Within DFT-r2SCAN, Pd4SnSb (space group C2/m, no. 12) is found to have an absorption of a small sphere in water (400 to 700 nm) of 21 μm²/μm³ and an absorption of a small sphere in water (700 to 1350 nm) of 5.7 μm²/μm³.
Within r²SCAN+rVV10, Hg2GePo4 (space group I-4, no. 82) is found to have an absorption of a small sphere in water (400 to 700 nm) of 13 μm²/μm³ and an absorption of a small sphere in water (700 to 1350 nm) of 3.2 μm²/μm³.